First-principles data

We ran r2SCAN meta-GGA on NaVO2F2 (P21) and found that its closest V–O contact distance is 1.58 Å, its closest V–F contact distance is 1.85 Å and its closest Na–F contact distance is 2.26 Å.
When PrP3O9·3H2O (P-6) is calculated with r2SCAN meta-GGA, the closest H–O contact distance is 0.97 Å, the closest P–O contact distance is 1.49 Å and the closest Pr–O contact distance is 2.51 Å.